With PBEsol, we obtain for CuCrSe2 [R3m] (at p = 5 GPa) a density of electronic states g(E) within roughly 0.2 eV on either side of the Fermi level of 0.203 states/eV per atom, an average Fermi velocity of 2.028 10⁵ m/s, a spin polarization near the Fermi level of 48.71 % and a max. atomic spin moment ms of 2.805 μ_B.
Calculations on a (11-20)-oriented ZnGaAsS surface [R3m] with r2SCAN+rVV10 yield a γ_surf of 0.7 J m-2.
Calculations on Tl6MgBr8 [Fm-3m] with r2SCAN+rVV10 yield a hull distance of 56 meV/atom, a cohesive energy of 2.91 eV atom⁻¹, a D_calc of 5.64 g/cc and a formation energy per atom including spin-orbit coupling of -0.986 eV atom⁻¹.
With r2SCAN, we obtain for CdSbS2Cl [Pnma] a hydrostatic pressure coefficient of the energy gap of 40.8 meV/GPa, a calculated dE_g/d ln V of -1.41 eV, a calculated dE_g^dir/d ln V of -1.86 eV and a K of 34.5 GPa.
With r2SCAN, we obtain for Ca3Cr3N5 [P-1] a 3d-projected electron count per Cr site in the occupied bands of 4.6, an occupied Cr 3d band center relative to the Fermi level of -3.03 eV, a 2p-projected electron count per N site in the occupied bands of 4.4 and an occupied N 2p band center relative to the Fermi level of -4.53 eV.
Calculations on the AlGaSb (Al content 68.75%)/InGaSb (In content 25%) interface, coherently strained to (001)-oriented GaSb with HSE06+SOC yield an Ec(In0.25Ga0.75Sb) - Ec(Al0.6875Ga0.3125Sb) of -0.561 eV, an Ev(Al0.6875Ga0.3125Sb) - Ev(In0.25Ga0.75Sb) of -0.375 eV, a calculated band gap of Al0.6875Ga0.3125Sb of 1.335 eV and a calculated band gap of In0.25Ga0.75Sb of 0.400 eV.
Calculations on baddeleyite-type TiO2 with r2SCAN yield a relative change in cell parameter a (%) for a relative volume change of 1% of 0.38, an axial strain εb (%) at a volume strain of 1% of 0.16 and a percent c-axis strain at 1% volumetric strain of 0.49.
Calculations on Zr2Nb4C3Sb3 [C2/c] with r2SCAN yield a ρ × λ (worst axis) of 28.0 ×10⁻¹⁶ Ω m².
With r2SCAN, we obtain for MnCr2Se4 [C2/m] a shear modulus G of 36.2 GPa, a Young's modulus of elasticity of 90.9 GPa, a Poisson ratio of 0.26, a D_calc of 5.50 g/cc, a K of 61.1 GPa and a universal anisotropy index A^U of 0.31.
Calculations on Mg2GaCr3S8 [R-3m] with r2SCAN yield a hull distance of 28 meV/atom, a cohesive energy of 4.06 eV atom⁻¹ and a D_calc of 3.31 g/cc.
With r2SCAN, we obtain for Ti6TaZn5 [Immm] a bulk modulus B of 123 GPa.
With HSE06, we obtain for KAg2CrCl6 [R3] a largest sphere-integrated Cr moment magnitude of 2.78 μ_B.